First-principles data

At the r2SCAN meta-GGA level, amorphous Ni<sub>0.55</sub>P<sub>0.23</sub>Ta<sub>0.17</sub>W<sub>0.05</sub> alloy (remark: a learned potential made the glass; this method failed its lab check) shows a thermal conductivity (electron + phonon) at 100 K of 1.72 W/(m·K), a thermal conductivity (electron + phonon) at 150 K of 2.44 W/(m·K), a thermal conductivity (electron + phonon) at 200 K of 3.11 W/(m·K), a thermal conductivity (electron + phonon) at 250 K of 3.76 W/(m·K), a thermal conductivity (electron + phonon) at 400 K of 5.69 W/(m·K) and a thermal conductivity (electron + phonon) at 500 K of 6.97 W/(m·K).
At the r2SCAN meta-GGA level, amorphous W<sub>0.63</sub>B<sub>0.37</sub> alloy (remark: a learned potential made the glass; this method failed its lab check) shows a thermal conductivity (electron + phonon) at 100 K of 1.87 W/(m·K), a thermal conductivity (electron + phonon) at 150 K of 2.67 W/(m·K), a thermal conductivity (electron + phonon) at 200 K of 3.46 W/(m·K), a thermal conductivity (electron + phonon) at 250 K of 4.23 W/(m·K), a thermal conductivity (electron + phonon) at 400 K of 6.56 W/(m·K) and a thermal conductivity (electron + phonon) at 500 K of 8.15 W/(m·K).